DFT results

When CoNi2Cu (P4/mmm) is calculated with r2SCAN meta-GGA, the nearest neighbours (Co–Ni) is 2.44 Å and the nearest neighbours (Cu–Cu) is 2.48 Å.
When triclinic C26H20Mn2N4O12P2 (P-1) is calculated with r²SCAN+rVV10, the nearest neighbours (H–O) is 0.99 Å, the nearest neighbours (H–C) is 1.08 Å, the nearest neighbours (C–O) is 1.25 Å, the nearest neighbours (N–C) is 1.33 Å, the nearest neighbours (C–C) is 1.36 Å and the nearest neighbours (P–O) is 1.50 Å.